compound & symmetry & method & Λ$_{50}$ at room temperature (phonon BTE, r2SCAN) [nm] & r2SCAN BTE 4ph share of heat-carrying phonon scattering at room temperature [%] \\
\hline
hafnium platinum nitride Hf$_3$PtN & Cmcm, No. 63 & r²SCAN & 25.1 & 6.8 \\
Gd2GeO5 & P21/c & r²SCAN & 15.4 & 11.0 \\
Gd5Te7 & C2/m & r²SCAN & 17.7 & 8.1 \\
In$_4$HgAs$_4$Se & R3m, No. 160 & r2SCAN+rVV10 & 24.1 & 29.4 \\